Computed values

- Sr6Zn2Bi in Immm: DFT (r2SCAN) heat of formation -0.35 eV atom⁻¹
- Au1 Cs1 Te3 U1 in Cmcm: r2SCAN+rVV10 me* (DOS) 3.4 m_e, effective density of states in the conduction band at room temperature 1.6e+20 cm^-3, energy distance to the next-lowest conduction band with the same spin orientation 0.14 eV, mh* 4.8 m_e, effective hole mass for density of states calculations 7.1 m_e, effective DOS Nv (T = 300 K) 4.8e+20 cm^-3
- Au1 Fr5 H4 in Immm: r2SCAN+rVV10 me* (DOS) 0.88 m_e, effective density of states in the conduction band at room temperature 2.1e+19 cm^-3, energy of the next conduction band above the lowest one 0.37 eV, mh* 0.77 m_e, effective hole mass for density of states calculations 1.3 m_e, effective DOS Nv (T = 300 K) 3.8e+19 cm^-3
- Al1 Fe6 Ga3 V2 in Immm: DFT (r2SCAN) (remark: doubtful) Poisson's ratio νH in the Hill approximation 0.235, polycrystalline longitudinal sound velocity 5.122 km/s, transverse wave speed cT in a polycrystalline solid 3.015 km/s, Debye temperature from elastic constants 433.2 K
- Al1 Ga1 N4 Sc2 in I-4, In on the Al site (In(Al)), 1/4 substitution: DFT (r2SCAN) length of lattice vector a 4.725 Å, c lattice constant 9.241 Å, average bond length at the dopant site (4 nearest neighbors) 2.143 Å, atomic volume change ΔΩ/Ω0 2.465 %
- Hf1 Mn6 Sn6 in P6/mmm, (10-10) surface: DFT (r2SCAN) surface energy 0.99 J/m^2
- Cd3 Pb1 S4 in Cm, under biaxial strain of +2% in the (100) plane: DFT (PBEsol) total energy per atom referenced to zero strain 4.476 meV per atom, mean in-plane stress (negative in compression) 1.364 GPa
- Lu2 O11 Ti4 in C2/c: DFT (r2SCAN) E_above_hull 5 meV per atom, cohesive energy 6.96 eV atom⁻¹, density ρ 6.04 g/cm³
- Eu1 Ge1 Li2 S4 in I-42m, evaluated at temperature T = 600 K: DFT (r2SCAN) heat-carrier mean free path (median) 8.5 nm, median group velocity of heat-carrying phonons 2.3 km/s, median phonon scattering time for heat-carrying modes 3.4 ps
- Co1 Nb1 O6 Ra2 in I4/mmm: r2SCAN+U absolute local spin moment on Co including SOC 2.92 Bohr magnetons
- O6 Sr2 W1 Zr1 in P-1: r2SCAN+U E_above_hull 48 meV per atom, density ρ 6.76 g/cm³
- Li2Hg2In in P4/mbm: DFT (r2SCAN) CIELAB lightness 89, redness (a*) 4, colour coordinate b* 3, CIELAB chroma 5
- Ag5 Ga1 Zn6 in Immm: DFT (r2SCAN) modulus of elasticity in shear 22.4 GPa, E 62.5 GPa, Poisson's ratio 0.40, density ρ 8.93 g/cm³, bulk modulus 99.3 GPa, elastic anisotropy index Aᵁ 13
- Br7 Cd2 Cs2 Tl1 in I4/mmm: r2SCAN+rVV10 5p orbital population per Cs atom (occupied states) 6.0, Cs 5p-band center vs. VBM (occupied states) -6.79 eV, 6s orbital population per Tl atom (occupied states) 2.0, Tl 6s-band center vs. VBM (occupied states) -3.44 eV, 6p orbital population per Tl atom (occupied states) 0.7, 4d orbital population per Cd atom (occupied states) 10
- Bi3 F1 O4 in R-3m, electron carriers: r2SCAN + spin-orbit coupling peak relaxation-time-normalized power factor at room temperature 34 ×10¹⁰ W/(m K² s), peak relaxation-time-normalized power factor at 600 K 62 ×10¹⁰ W/(m K² s), peak relaxation-time-normalized power factor at 900 K 76 ×10¹⁰ W/(m K² s)
- Al3 Gd2 Ru1 in P6_3/mmc: DFT (r2SCAN) interband ε2 at 3 eV 14, interband ε2 at 5 eV 7.2
- P4/mmm CoPt(001) on R-3m YOF(0001): r2SCAN+rVV10 shortest nearest-neighbor distance across the interface 2.22 Å, interface dipole Δ 0.92 eV
- BaSiN2 in Cmce: DFT (r2SCAN) (remark: without LO-TO splitting) highest phonon wavenumber at q = 0 (without LO–TO splitting) 1077 cm^-1
- Ag2 Se1 Si1 Te2 in Cmc2_1, electron carriers: HSE06 + spin-orbit coupling maximum power factor per unit relaxation time (PF/τ) for Seebeck magnitudes ≥ 100 μV/K at room temperature 1.7 ×10¹⁰ W/(m K² s)
- astatine monoiodide in Cmcm: hybrid DFT (HSE06) calculated band gap 1.75 eV
- IrGe in Pnma, at 600 K: DFT (r2SCAN) (remark: metallic, and in good metals electrons carry most of the heat; by r2SCAN, their part is 21 W/(m K) at 300 K; the lattice part leaves out scattering by electrons, so may be too high) phonon thermal conductivity 2.1 W m-1 K-1, lattice contribution to thermal conductivity in the isotopically pure limit 2.1 W m-1 K-1, lattice thermal conductivity κL for 100 nm grains 1.6 W m-1 K-1, lattice thermal diffusivity 0.80 mm²/s, heat capacity at constant volume (Cv) 2.62 MJ/(m³ K), anharmonic phonon linewidth as a percentage of phonon frequency (weighted by heat capacity) 5.5
- Br2 I1 Tl1 in P6_3/mmc, Te on the I site (Te(I)), 1/8 substitution: SCAN+rVV10 (remark: doubtful: it includes the strain energy of another functional's geometry) substitution energy E_sub 1.18 eV
- Hf2 N2 S2 Zn1 in R-3m: rev-vdW-DF2 net spin moment 0.00 μB per atom
- YTi2Co9 in R-3m: DFT (r2SCAN) Y-site Vzz 5.23 ×10²¹ V/m², EFG asymmetry (Y) 0.00, Ti-site Vzz 1.42 ×10²¹ V/m², EFG asymmetry (Ti) 0.00, Ti NQCC (absolute value) 8.46 MHz, frequency of the uppermost Ti NQR line 1.81 MHz